Simulation summary

At the PET-OMat-S (machine-learned potential) level, Al$_{7}$As$_{5}$Sb$_{2}$ (space group I$\bar{4}$m2) shows a ΔH$_{f}$ of -0.36 eV/atom. At the r²SCAN+U+rVV10 level, α-V$_{2}$Cu$_{3}$O$_{8}$ (space group P$\bar{1}$) shows a ΔH$_{f}$ of -1.62 eV/atom. According to DFT (PBEsol), ZnPb$_{4}$TeSe$_{4}$ (space group I4/m) has a ΔH$_{f}$ of -0.43 eV/atom. According to r2SCAN meta-GGA, Ni$_{5}$Mn$_{2}$Ge (space group Pbam) has a ΔH$_{f}$ of -0.27 eV/atom. At the MACE-MPA-0 (machine-learned potential) level, Ag$_{3}$Ti (space group Fm$\bar{3}$m) shows a ΔH$_{f}$ of 0.10 eV/atom. At the DFT (PBEsol) level, WScY$_{5}$O$_{12}$ (space group P1) shows a ΔH$_{f}$ of -3.41 eV/atom. At the r2SCAN meta-GGA level, IrCaSi$_{3}$ (space group I4mm) shows a ΔH$_{f}$ of -0.66 eV/atom. At the BLYP level, LaCoPtSi2 (space group P4/nmm) (remark: doubtful: it includes the strain energy of another functional's geometry) shows a ΔH$_{f}$ of -0.75 eV/atom. According to r2SCAN meta-GGA, CsYSe3O8 (space group P-1) has a ΔH$_{f}$ of -1.65 eV/atom. At the DFT (PBEsol) level, HfB$_{4}$ (space group P4/mbm) shows a ΔH$_{f}$ of -0.29 eV/atom. At the r2SCAN meta-GGA level, TmHo$_{2}$CeN$_{4}$ (space group P2/m) shows a ΔH$_{f}$ of -1.95 eV/atom. At the SevenNet-0 (machine-learned potential) level, Ga$_{4}$As$_{3}$F$_{3}$ (space group Cm) shows a ΔH$_{f}$ of -1.08 eV/atom.